When ZnIn2O4 [Cmcm] is calculated with r2SCAN, the cell volume is 327.2 Å³ and the number of atoms in the cell is 28. We ran PET-OMat-S (machine-learned potential) on Ga2AlBN4 [P3m1] and found that its cell volume (Z = 1) is 80.46 Å³ and its volume per atom is 10.06 Å³. When HfZrO4 [Pmmn] is calculated with SevenNet-l3i5 (machine-learned potential), the cell volume is 138.1 Å³, the number of atoms in the cell is 12 and the volume per atom is 11.51 Å³. When Rb2CoPdF6 [P4/mmm] is calculated with r2SCAN+U, the cell volume (Z = 1) is 150.0 Å³. We ran PBEsol on ZrV4W [F-43m] and found that its cell volume (24 atoms) is 355.8 Å³. When fcc Ir [Fm-3m] is calculated with MEAM (force field), the cell volume (4 atoms) is 56.62 Å³ and the volume per atom is 14.16 Å³. When HfZr3O8 [I-42m] is calculated with PBE, the cell volume (24 atoms) is 275.2 Å³. When orthorhombic perovskite yttrium indium oxide is calculated with LDA, the cell volume is 251.0 Å³ and the number of atoms in the cell is 20. When MnRhSi [Ima2] is calculated with r2SCAN, the cell volume (36 atoms) is 494.6 Å³. When LuCu2Si2 [I4/mmm] is calculated with PBEsol, the cell volume is 148.2 Å³ and the number of atoms in the cell is 10. We ran r2SCAN+D3 on dicopper antimonide (Cu2Sb) [P4/nmm] and found that its cell volume (6 atoms) is 94.38 Å³. When LiBa4MnWTeO12 [Cm] is calculated with r2SCAN+U, the cell volume (40 atoms) is 541.2 Å³. We ran PBEsol on MgZnHf4In6 [C2/m] and found that its cell volume is 489.1 Å³, its number of formula units Z is 2 and its volume per atom is 20.38 Å³. When Sr2AgAu3Ge4 [P-4m2] is calculated with r2SCAN, the cell volume (10 atoms) is 215.2 Å³. We ran HSE06 on La2AgAu [R-3m] and found that its cell volume (hexagonal axes) is 374.1 Å³ and its number of formula units Z is 3. We ran GAM on Ba4P2ClBr [P2/m] and found that its cell volume is 302.3 Å³, its number of formula units Z is 1 and its volume per atom is 37.79 Å³. We ran r2SCAN+rVV10 on C12H32Er2O22 [P-1] and found that its cell volume (Z = 1) is 574.6 Å³. When CsKNa2Te2 [P2_1/m] is calculated with HSE06, the cell volume is 457.2 Å³, the number of atoms in the cell is 12 and the volume per atom is 38.10 Å³. When SrCaPd [Pnma] is calculated with r2SCAN, the cell volume (12 atoms) is 357.5 Å³. When BaCr2O4 [P21/m] is calculated with r2SCAN+rVV10, the cell volume is 178.5 Å³ and the number of formula units Z is 2. We ran HSE06 on AgAlGeTe4 [I-4] and found that its cell volume (Z = 2) is 443.9 Å³. When CrFe2Ru [I4/mmm] is calculated with PBEsol (remark: doubtful), the cell volume is 90.41 Å³, the number of atoms in the cell is 8 and the volume per atom is 11.30 Å³. We ran rSCAN on In2TeS [Ima2] and found that its cell volume is 478.1 Å³, its number of atoms in the cell is 16 and its volume per atom is 29.88 Å³. We ran HSE06 on Ba2Zn2SiSn [P-6m2] and found that its cell volume is 177.8 Å³ and its number of formula units Z is 1.